Calculated properties

## K2TeI2Cl4 in I4/m, No. 87
r2SCAN+rVV10 results
E_hull: 20 meV/atom
energy of cohesion: 2.67 eV atom⁻¹
density: 3.37 g/cm³
SOC-corrected formation energy: -1.277 eV atom⁻¹